Simulation summary

Cs2Hg3Sn2S8 (P-1) by r2SCAN+rVV10 → elastic tensor component C45 -1.0 GPa, elastic tensor component C46 0.6 GPa, elastic tensor component C56 -0.9 GPa